Calculated properties

tetragonal Nb₅Si₂Sb [I4/mcm] was studied in r²SCAN, where its Nb 4d electron count per atom (filled states) equals 4.4, its barycentre of the filled part of the Nb 4d band referenced to the Fermi energy equals -2.68 eV, its Si 3p electron count per atom (filled states) equals 2.8, its barycentre of the filled part of the Si 3p band referenced to the Fermi energy equals -4.10 eV, its Sb 5s electron count per atom (filled states) equals 1.3 and its barycentre of the filled part of the Sb 5s band referenced to the Fermi energy equals -11.10 eV.